DFT results

Calculations on K2HfP2 (space group #72) with PBE yield a net moment m per formula unit of 0.00 Bohr magnetons.

With r²SCAN+rVV10, we obtain for In7Se2S7 (space group #156) a total magnetic moment of 0.00 μB per formula unit.

With r²SCAN+rVV10, we obtain for ScRu2Si2 (space group #139) a total magnetic moment per formula unit of 0.00 μB.

With r2SCAN, we obtain for Mg2FeRh5B2 (space group #127) (remark: the magnetic order is undecided) a magnetic moment of 0.00 μB/formula unit.